First-principles data

- LuBi<sub>3</sub>O<sub>4</sub>Br<sub>4</sub> (space group #107): r²SCAN+D3(BJ) unit cell volume (24 atoms) 494.4 Å³, volume per atom 20.60 Å³
- InGaN2 (space group P-4m2): GFN1-xTB (tight binding) cell volume 59.33 Å³, number of atoms in the cell 4
- CsPSSe<sub>2</sub> (space group #71): PET-OMAD-S (machine-learned potential) cell volume (Z = 4) 634.8 Å³, volume per atom 31.74 Å³
- Zr<sub>4</sub>Ta<sub>4</sub>Ag<sub>3</sub>Au (space group #107): DFT-r2SCAN cell volume 460.0 Å³, number of atoms in the cell 24, volume per atom 19.17 Å³
- HgHfF<sub>6</sub> (space group #148): PET-MAD-S 1.6 (machine-learned potential) (remark: doubtful: it relaxed to a cell whose proportions differ from the given one's by over 8%) volume of the conventional unit cell (hexagonal axes) 390.2 Å³, number of formula units Z 3
- ordered Sn<sub>0.5</sub>Si<sub>0.5</sub> (space group #51): DFT-PBEsol unit-cell volume (8 atoms) 212.9 Å³
- CeSn<sub>3</sub>O<sub>8</sub> (space group #71): DFT-HSE06 unit cell volume 309.8 Å³, number of formula units Z 2
- LaCu<sub>5</sub> (space group #216): DFT-r2SCAN unit cell volume (24 atoms) 364.3 Å³
- MoCo<sub>9</sub> (space group #187): SevenNet-0 (machine-learned potential) cell volume 115.7 Å³, number of atoms in the cell 10, volume per atom 11.57 Å³
- Ti<sub>3</sub>Ni<sub>2</sub> (space group #123): DFT-PBEsol cell volume (10 atoms) 137.7 Å³
- Li<sub>2</sub>V<sub>3</sub>GaO<sub>8</sub> (space group #13): PBE+U volume of the unit cell (28 atoms) 299.3 Å³
- BaPbSe<sub>2</sub> (space group #123): DFT (LDA) unit cell volume (Z = 1) 123.9 Å³
- V<sub>4</sub>AuSiC<sub>2</sub> (space group #187): DFT-r2SCAN unit cell volume (8 atoms) 94.56 Å³
- AgTlTe (space group #62): PET-OMAD-S (machine-learned potential) conventional cell volume 322.8 Å³, number of formula units Z 4, volume per atom 26.90 Å³
- PbYGaO4 (space group I4mm): DFT-PBEsol (remark: doubtful: it relaxed to a cell whose proportions differ from the given one's by over 8%) volume of the unit cell (14 atoms) 176.8 Å³, volume per atom 12.63 Å³
- ordered Ta<sub>0.5</sub>Nb<sub>0.5</sub>N (space group #59): DFT-r2SCAN volume of the conventional unit cell 85.77 Å³, number of atoms in the cell 8
- InB<sub>3</sub>N<sub>2</sub>As<sub>2</sub> (space group #156): DFT-r2SCAN conventional cell volume (8 atoms) 99.09 Å³, volume per atom 12.39 Å³
- ScNbSn<sub>4</sub> (space group #22): DFT-PBEsol volume of the conventional unit cell (24 atoms) 508.5 Å³
- TaRh (space group P21/m): PET-OMat-S (machine-learned potential) cell volume V 64.31 Å³, number of atoms in the cell 4
- Ti3AuSb5 (space group P4/mbm): r²SCAN+rVV10 cell volume (Z = 4) 758.2 Å³
- CrC (space group Fm-3m): PET-OMat-S (machine-learned potential) cell volume V (8 atoms) 67.38 Å³, volume per atom 8.422 Å³
- wurtzite AlAs (space group P63mc): GFN1-xTB (tight binding) unit-cell volume (Z = 2) 86.76 Å³, volume per atom 21.69 Å³
- OsAu<sub>5</sub> (space group #65): r²SCAN+rVV10 unit cell volume 199.6 Å³, number of formula units Z 2
- Al<sub>2</sub>Ga<sub>2</sub>S<sub>5</sub>Se (space group #5): DFT-PBEsol cell volume 361.0 Å³, number of formula units Z 2
- Hg<sub>6</sub>S<sub>5</sub>Se (space group #156): Stillinger-Weber (force field) unit cell volume 307.1 Å³, number of atoms in the cell 12
- HfTiC2 (space group Pmmn): PET-OMAD-S (machine-learned potential) unit cell volume 88.97 Å³, number of formula units Z 2
- BaNb<sub>2</sub>O<sub>5</sub> (space group #141): DFT-PBEsol cell volume (32 atoms) 404.8 Å³, volume per atom 12.65 Å³
- PaIrSi<sub>2</sub> (space group #63): DFT-r2SCAN unit cell volume (16 atoms) 282.6 Å³
- SnSi4 (space group R3m): DFT-PBEsol conventional cell volume (hexagonal axes) 678.5 Å³, number of formula units Z 6
- AuAlBr<sub>4</sub> (space group #166): PBE+D3(BJ) volume of the conventional unit cell (hexagonal axes) 451.7 Å³, number of atoms in the cell 18
- RbSbS<sub>2</sub> (space group #2): DFT-PBEsol conventional cell volume (16 atoms) 467.3 Å³
- Ba<sub>2</sub>CaMnSe<sub>4</sub> (space group #10): DFT-r2SCAN volume of the conventional unit cell 235.0 Å³, number of formula units Z 1